First-principles data

Task: estimate the r2SCAN+D4 result for orthorhombic ZrTe5 in Cmcm.
Answer: cell volume V (Z = 4) 826.6 Å³

Q: What does r2SCAN+U give for Ca2Fe7O11 in C2/m?
A: The cell volume V (40 atoms) is 426.8 Å³ and the volume per atom is 10.67 Å³.

Task: estimate the r2SCANh result for tetragonal CdMgSi2As4 in I-4.
Answer: cell volume V (16 atoms) 375.5 Å³

Task: estimate the PBE+U result for monoclinic Mn2Li7RbO6 in C2/m.
Answer: cell volume V 392.3 Å³, number of formula units Z 2 and volume per atom 12.26 Å³